First-principles data

compound & space group & case & theory & remark & result & experiment \\
\hline
Sc₂Co₂In & Cmmm & - & r2SCAN & - & enthalpy of formation -0.34 eV atom⁻¹ & - \\
KTlF₂ & P2₁/m & - & r²SCAN shifted to the HSE06 gap & - & static refractive index n(0) 1.77; optical permittivity ε_opt 3.14; RI at 589 nm 1.82; birefringence Δn at long wavelengths 0.035; 589 nm birefringence 0.049; Abbe number Vd 21 & - \\
C₁₄H₂₈CuN₂O₁₂S₂ & P1̄ & - & r²SCAN+rVV10 & - & energy separation between the spin-up and spin-down valence band maxima 0.01 eV; opposite-spin CBM relative to the overall CBM 2.59 eV & - \\
AgMg3(CO3)4 & C2 & at 300 K & r2SCAN & - & cubic anharmonic force as a percentage of the harmonic force at classical thermal displacements 13; four-phonon share of heat-carrying phonon scattering in per cent 11; percentage contribution of tunneling to thermal conductivity 14 & - \\
hexagonal lanthanum(III) oxide & P3̄m1 & N(O)-Y(La) complex & HSE06 & shallow levels aren't counted & q_min (most negative stable charge) -1 e & - \\
Sr6Rh2Pd & P-31m & - & r2SCAN & - & principal EFG component Vzz at the Sr site 5.08 ×10²¹ V/m²; asymmetry parameter η of the Sr EFG tensor 0.75; Sr quadrupolar coupling constant CQ (absolute value) 37.5 MHz; highest nuclear quadrupole resonance frequency of strontium 5.95 MHz; principal EFG component Vzz at the Rh site -0.41 ×10²¹ V/m²; asymmetry parameter η of the Rh EFG tensor 0.00 & - \\
Sc6PtAl2 & P-62m & - & PBEsol & - & density of states within about 0.2 eV of the Fermi energy 1.467 states/eV per atom & - \\
tetragonal trizinc diphosphide & - & - & r2SCAN & - & B/G ratio 1.87; longitudinal wave speed cL 5.19 km/s; vt 2.90 km/s; average speed of sound 3.23 km/s; T_Debye 365 K; theoretical minimum κL 0.88 W m⁻¹ K⁻¹ & longitudinal speed of sound = 5181 m/s (polycrystal, ultrasonic), transverse speed of sound = 2501 m/s (polycrystal, ultrasonic), Debye temperature = 369 K (tetragonal, 160 K) \\
CaCu₄SbAs & Cmmm & at 12 GPa & SCAN & - & density of states within about 0.4 eV of the Fermi energy 0.210 states/eV per atom & - \\
LiTl₂PaS₄ & P2/m & - & r²SCAN+rVV10 & - & elastic stiffness C46 4.2 GPa & - \\
PtTeIBr & P2₁/m & - & rev-vdW-DF2 & - & density 7.94 g/cm³; decomposition energy ΔEd (compound minus competing phases) -22 meV per atom & - \\
ordered K₀.₅Rb₁.₅PtH₂ & P4̄m2 & uniaxial strain ε = -2.4% along [100] & AM05 & - & elastic strain energy 1.325 meV per atom; σ (uniaxial, tension positive) -0.630 GPa & - \\
LiPdH & P4/mmm & - & r2SCAN & - & enthalpy of formation -0.40 eV atom⁻¹ & - \\
Ti₆Zn₅Al & Cmmm & - & r2SCAN & - & partial DOS of Ti 3d states at EF per eV and Ti atom 1.06; partial DOS of Zn 3d states at EF per eV and Zn atom 0.015; partial DOS of Al 3p states at EF per eV and Al atom 0.18 & - \\
Ba₂Bi₂O₇ & Imma & - & r2SCAN & - & elastic stiffness C44 64.8 GPa; elastic stiffness C55 44.7 GPa; elastic stiffness C66 70.9 GPa & - \\
ordered Cs₂Mo₀.₅W₀.₅O₂S₂ & C2 & - & r2SCAN & - & atomic volume 29.2 Å³ per atom & - \\
Fe4AsP & Imma & - & PBEsol & not the ground state; doubtful: it relaxed to a cell whose proportions differ from the given one's by over 8% & softest optical mode frequency at q = 0 (negative if unstable) 85.72 1/cm & - \\
Cu2BeSiTe4 & I-42m & - & r²SCAN+SOC & The undoped crystal's own electrons and holes change the coefficient by 10 μV/K or more up to 10¹⁸ per cm³ at 300 K, up to 10¹⁹ at 600 K and up to 10²⁰ at 900 K, and the second set's often at heavier doping and lower temperature too. Those values, of which some even have their sign reversed, hang on the gap, and on giving electrons and holes the same relaxation time. r2SCAN usually makes a gap too narrow. HSE06 gives these bands a gap of 0.64 eV & σ/τ at zero doping and T = 300 K 0.039 ×10¹⁸ per Ω m s; σ/τ at zero doping and T = 600 K 0.58 ×10¹⁸ per Ω m s; σ/τ at zero doping and T = 900 K 2.0 ×10¹⁸ per Ω m s & - \\
W₃O₆(P₂O₇) & P2₁/m & - & r²SCAN+U & has imaginary modes; may be too low, without LO-TO splitting & highest phonon frequency ω_max 1191 1/cm & - \\
defect chalcopyrite HgAl₂Se₄ & I4̄ & Alᵢ, growth conditions giving the lowest defect formation energy & r²SCAN with HSE06 band edges & further charges may be stable & defect formation energy at the valence band maximum (q = +3) -2.92 eV; defect formation energy at the valence band maximum (q = +1) 1.31 eV & - \\
Mg₃AuAl₃Si₂ & P6̄2m & - & PET-OMat-S (machine-learned potential) & - & softest optical mode frequency at q = 0 (negative if unstable) 118.5 1/cm & - \\
Ti₄NbN₂ & R3̄m & - & r2SCAN & - & computed band gap Eg 0.00 eV & - \\
K₂TlAs & Pbcm & - & r²SCAN+rVV10 & - & ε2 at 0.5 eV excluding the intraband (Drude) term 7.6; ε2 at 0.75 eV excluding the intraband (Drude) term 4.6; ε2 at 1 eV excluding the intraband (Drude) term 5.8; ε2 at 1.25 eV excluding the intraband (Drude) term 6.0; ε2 at 1.5 eV excluding the intraband (Drude) term 5.0; ε2 at 2 eV excluding the intraband (Drude) term 6.3 & - \\
SnOF₂ & Pca2₁ & - & r²SCAN+rVV10 & - & ⟨V_Bader⟩(Sn) 9.7 Å^3; ⟨V_Bader⟩(O) 12.2 Å^3; ⟨V_Bader⟩(F) 14.1 Å^3 & - \\